DFT results

Crystal; Space group; Case; Theory; Remark; Result
InGaO2 (indium gallium oxide); R-3m; free holes; r²SCAN + spin-orbit coupling; The undoped crystal's own electrons and holes change the coefficient by 10 μV/K or more up to 10¹⁹ per cm³ at 300 K, up to 10²⁰ at 600 K and up to 10²⁰ at 900 K, and the second set's often at heavier doping and lower temperature too. Those values hang on the overlap, and on giving electrons and holes the same relaxation time. r2SCAN can close a real gap. HSE06 gives these bands a gap of 0.05 eV; "Seebeck coefficient at room temperature and a carrier concentration of 1e+18 cm⁻³ 43 μV K⁻¹; Seebeck coefficient at room temperature and a carrier concentration of 1e+19 cm⁻³ 46 μV K⁻¹; Seebeck coefficient at room temperature and a carrier concentration of 1e+20 cm⁻³ 33 μV K⁻¹"
SrO2 (strontium oxide); Pnma; free holes; HSE06 + spin-orbit coupling; -; "Seebeck coefficient at room temperature and a carrier concentration of 1e+18 cm⁻³ 652 μV K⁻¹; Seebeck coefficient at room temperature and a carrier concentration of 1e+19 cm⁻³ 455 μV K⁻¹; Seebeck coefficient at room temperature and a carrier concentration of 1e+20 cm⁻³ 268 μV K⁻¹; Seebeck coefficient at room temperature and a carrier concentration of 1e+21 cm⁻³ 138 μV K⁻¹"
K4ZnAs2; R-3m; electrons; HSE06 + spin-orbit coupling; -; "Seebeck coefficient at room temperature and a carrier concentration of 1e+18 cm⁻³ -320 μV K⁻¹; Seebeck coefficient at room temperature and a carrier concentration of 1e+19 cm⁻³ -141 μV K⁻¹; Seebeck coefficient at room temperature and a carrier concentration of 1e+20 cm⁻³ -38 μV K⁻¹"
Ta2NiSe7 (tantalum nickel selenide); C2/m; electrons as charge carriers; HSE06 + spin-orbit coupling; -; "Seebeck coefficient at room temperature and a carrier concentration of 1e+18 cm⁻³ -7 μV K⁻¹; Seebeck coefficient at room temperature and a carrier concentration of 1e+19 cm⁻³ -7 μV K⁻¹; Seebeck coefficient at room temperature and a carrier concentration of 1e+20 cm⁻³ -8 μV K⁻¹; Seebeck coefficient at room temperature and a carrier concentration of 1e+21 cm⁻³ -24 μV K⁻¹"
TlDyS2 (thallium dysprosium sulfide); R-3m; free holes; HSE06 hybrid DFT; -; "Seebeck coefficient at room temperature and a carrier concentration of 1e+18 cm⁻³ 365 μV K⁻¹; Seebeck coefficient at room temperature and a carrier concentration of 1e+19 cm⁻³ 179 μV K⁻¹; Seebeck coefficient at room temperature and a carrier concentration of 1e+20 cm⁻³ 54 μV K⁻¹"
cubic double perovskite Sr2MgTeO6; -; electrons as charge carriers; r²SCAN + spin-orbit coupling; -; "Seebeck coefficient at room temperature and a carrier concentration of 1e+18 cm⁻³ -376 μV K⁻¹; Seebeck coefficient at room temperature and a carrier concentration of 1e+19 cm⁻³ -188 μV K⁻¹; Seebeck coefficient at room temperature and a carrier concentration of 1e+20 cm⁻³ -56 μV K⁻¹"
Cs2Ni3Se4 (cesium nickel selenide); Fmmm; free holes; r²SCAN + spin-orbit coupling; The undoped crystal's own electrons and holes change the coefficient by 10 μV/K or more up to 10¹⁸ per cm³ at 600 K and up to 10¹⁹ at 900 K, and the second set's often at heavier doping and lower temperature too. Those values, of which some even have their sign reversed, hang on the gap, and on giving electrons and holes the same relaxation time. r2SCAN usually makes a gap too narrow. HSE06 gives these bands a gap of 1.93 eV; "Seebeck coefficient at room temperature and a carrier concentration of 1e+18 cm⁻³ 654 μV K⁻¹; Seebeck coefficient at room temperature and a carrier concentration of 1e+19 cm⁻³ 455 μV K⁻¹; Seebeck coefficient at room temperature and a carrier concentration of 1e+20 cm⁻³ 258 μV K⁻¹; Seebeck coefficient at room temperature and a carrier concentration of 1e+21 cm⁻³ 71 μV K⁻¹"
MgCrO4 (magnesium chromium oxide); C2/m; electrons as charge carriers; r²SCAN + spin-orbit coupling; The electrons are so heavy that they may hop rather than move in bands, which the calculation assumes; "Seebeck coefficient at room temperature and a carrier concentration of 1e+18 cm⁻³ -738 μV K⁻¹; Seebeck coefficient at room temperature and a carrier concentration of 1e+19 cm⁻³ -540 μV K⁻¹; Seebeck coefficient at room temperature and a carrier concentration of 1e+20 cm⁻³ -343 μV K⁻¹; Seebeck coefficient at room temperature and a carrier concentration of 1e+21 cm⁻³ -154 μV K⁻¹"
Y3ScS6 (yttrium scandium sulfide); P2_1/m; electrons as charge carriers; r²SCAN + spin-orbit coupling; -; "Seebeck coefficient at room temperature and a carrier concentration of 1e+18 cm⁻³ -502 μV K⁻¹; Seebeck coefficient at room temperature and a carrier concentration of 1e+19 cm⁻³ -306 μV K⁻¹; Seebeck coefficient at room temperature and a carrier concentration of 1e+20 cm⁻³ -127 μV K⁻¹; Seebeck coefficient at room temperature and a carrier concentration of 1e+21 cm⁻³ -17 μV K⁻¹"
AgAuF4; I4/mcm; electrons; r²SCAN + spin-orbit coupling; The undoped crystal's own electrons and holes change the coefficient by 10 μV/K or more up to 10¹⁸ per cm³ at 900 K, and the second set's often at heavier doping and lower temperature too. Those values hang on the gap, and on giving electrons and holes the same relaxation time. r2SCAN usually makes a gap too narrow. HSE06 gives these bands a gap of 2.66 eV; "Seebeck coefficient at room temperature and a carrier concentration of 1e+18 cm⁻³ -630 μV K⁻¹; Seebeck coefficient at room temperature and a carrier concentration of 1e+19 cm⁻³ -433 μV K⁻¹; Seebeck coefficient at room temperature and a carrier concentration of 1e+20 cm⁻³ -247 μV K⁻¹; Seebeck coefficient at room temperature and a carrier concentration of 1e+21 cm⁻³ -103 μV K⁻¹"
SrCaZnN2 (strontium calcium zinc nitride); I4mm; electrons as charge carriers; HSE06 + spin-orbit coupling; -; "Seebeck coefficient at room temperature and a carrier concentration of 1e+18 cm⁻³ -401 μV K⁻¹; Seebeck coefficient at room temperature and a carrier concentration of 1e+19 cm⁻³ -222 μV K⁻¹; Seebeck coefficient at room temperature and a carrier concentration of 1e+20 cm⁻³ -145 μV K⁻¹; Seebeck coefficient at room temperature and a carrier concentration of 1e+21 cm⁻³ -89 μV K⁻¹"
TlHg5Cl11 (thallium mercury chloride); C2/m; free holes; r²SCAN + spin-orbit coupling; -; "Seebeck coefficient at room temperature and a carrier concentration of 1e+18 cm⁻³ 638 μV K⁻¹; Seebeck coefficient at room temperature and a carrier concentration of 1e+19 cm⁻³ 439 μV K⁻¹; Seebeck coefficient at room temperature and a carrier concentration of 1e+20 cm⁻³ 237 μV K⁻¹; Seebeck coefficient at room temperature and a carrier concentration of 1e+21 cm⁻³ 25 μV K⁻¹"
BaAgTeF; P4/nmm; holes; r²SCAN + spin-orbit coupling; -; "Seebeck coefficient at room temperature and a carrier concentration of 1e+18 cm⁻³ 488 μV K⁻¹; Seebeck coefficient at room temperature and a carrier concentration of 1e+19 cm⁻³ 292 μV K⁻¹; Seebeck coefficient at room temperature and a carrier concentration of 1e+20 cm⁻³ 107 μV K⁻¹; Seebeck coefficient at room temperature and a carrier concentration of 1e+21 cm⁻³ 32 μV K⁻¹"
LuWO4Cl; P-1; free holes; HSE06 + spin-orbit coupling; -; "Seebeck coefficient at room temperature and a carrier concentration of 1e+18 cm⁻³ 707 μV K⁻¹; Seebeck coefficient at room temperature and a carrier concentration of 1e+19 cm⁻³ 508 μV K⁻¹; Seebeck coefficient at room temperature and a carrier concentration of 1e+20 cm⁻³ 311 μV K⁻¹; Seebeck coefficient at room temperature and a carrier concentration of 1e+21 cm⁻³ 113 μV K⁻¹"
La6MgGe2S14; P3; free holes; HSE06 + spin-orbit coupling; -; "Seebeck coefficient at room temperature and a carrier concentration of 1e+18 cm⁻³ 471 μV K⁻¹; Seebeck coefficient at room temperature and a carrier concentration of 1e+19 cm⁻³ 278 μV K⁻¹; Seebeck coefficient at room temperature and a carrier concentration of 1e+20 cm⁻³ 119 μV K⁻¹; Seebeck coefficient at room temperature and a carrier concentration of 1e+21 cm⁻³ 33 μV K⁻¹"
Mg15ZnO16; P4/mmm; holes; r²SCAN + spin-orbit coupling; -; "Seebeck coefficient at room temperature and a carrier concentration of 1e+18 cm⁻³ 639 μV K⁻¹; Seebeck coefficient at room temperature and a carrier concentration of 1e+19 cm⁻³ 441 μV K⁻¹; Seebeck coefficient at room temperature and a carrier concentration of 1e+20 cm⁻³ 244 μV K⁻¹; Seebeck coefficient at room temperature and a carrier concentration of 1e+21 cm⁻³ 84 μV K⁻¹"